Calculated properties

According to r2SCAN meta-GGA, Zr₂LiN₃ [Immm] has a unit cell volume of 140.5 Å³, a number of atoms in the cell of 12 and a volume per atom of 11.71 Å³. According to GGA-PBE, TiK₂O₃ [Cmcm] has a conventional cell volume of 393.8 Å³ and a number of formula units Z of 4. According to DFT-LDA, Li₆AsP [Amm2] has a conventional cell volume of 232.7 Å³ and a number of formula units Z of 2. According to mBEEF, Cu₂PdY₃ [P4/mmm] has a unit cell volume (6 atoms) of 127.1 Å³.